Computed values

formula; space group; system; functional; remark; result; measured
IrLi4O5; I4/m, tetragonal; -; DFT-r2SCAN; -; net spin moment 0.00 μB per atom; -
Pd3SrP2; C2/m, monoclinic; -; DFT-r2SCAN; -; N(E_F) 0.43 per eV per atom; -
VRu3; P63/mmc; -; DFT-r2SCAN; -; paramagnetic Curie temperature θ_p 168 K; -
Al2SrAs2; R-3m, rhombohedral; at a temperature of 600 K; r²SCAN+rVV10; -; "cubic anharmonic force as a percentage of the harmonic force at classical thermal displacements 26; percentage of the inverse lifetime of heat-carrying phonons due to four-phonon collisions 14; percentage contribution of tunneling to thermal conductivity 2"; -
CrSi2; P4/mmm, tetragonal; -; DFT-PBEsol; not the ground state; "ρ 4.494 g/cm³; mean nearest-neighbour (NN) spacing 2.379 Å; lattice parameter a 2.727 Å; cell parameter along the c axis 5.374 Å; avg. NN distance at the Cr site (8 neighbors) 2.453 Å"; CrSi2 (P6222): density = 4.93 g/cm³ (298 K, experimental, not X-ray)
Ir5La2Ge4; Fmmm, orthorhombic; -; DFT-r2SCAN; -; "number of 5d electrons per lanthanum atom in filled states 2.0; DOS-weighted average of E − E_F over occupied La 5d states -3.07 eV; number of 4f electrons per lanthanum atom in filled states 0.2; DOS-weighted average of E − E_F over occupied La 4f states -2.15 eV; number of 5d electrons per iridium atom in filled states 8.1; DOS-weighted average of E − E_F over occupied Ir 5d states -3.18 eV"; -
VTaGe; P4/nmm, tetragonal; -; DFT-PBEsol; -; "mean density of states in a window of roughly ±0.2 eV centred on E_F 0.580 states/eV per atom; free-carrier plasma energy averaged over all directions 3.988 eV; intraband plasma frequency ω_p (E ∥ ab) 4.022 eV; intraband plasma energy for polarisation parallel to the c axis 3.919 eV; ρ_0λ averaged over transport directions 13.24 10⁻¹⁶ Ω m²; ρ_0λ within the basal plane 12.98 10⁻¹⁶ Ω m²"; -
Ba9Nb2OCN10; P-1, triclinic; -; r²SCAN's bands fitted to HSE06's (with spin-orbit coupling); -; bandgap of the input band structure (HSE06 with SOC) 2.74 eV; -
Co2Sr2O5; C2, monoclinic; -; r²SCAN+U shifted to the HSE06 gap; -; "threshold energy for direct absorption of 1 per micrometer 3.58 eV; calculated absorption onset relative to the band gap 0.09 eV; threshold energy for direct absorption of 10 per micrometer 3.74 eV; direct absorption coefficient at 589 nm 0.00 per μm; ideal solar cell efficiency η (thickness L = 0.5 μm, direct absorption) 0.9 %"; -
B2 TlBr; -; -; r²SCAN+D4; -; lattice parameter a 3.991 Å; a = 3.97 Å (CsCl type, 298 K)
C26H16N8O2; P-1; -; r²SCAN+rVV10; -; "electron effective mass at 16° from [1−10] 1.3 m0; electron effective mass at 12° from [10−1] 3.5 m0; electron effective mass at 15° from [111] 21 m0"; -
CoKRbCl4; P2_1/m, monoclinic; -; DFT-HSE06; -; calculated E_g 4.69 eV; -